Calculated properties

When CsNaHgTe2 [#119] is calculated with GGA-PBEsol, the lowest Γ-point phonon frequency excluding acoustic modes (imaginary reported as negative) is 43.93 1/cm.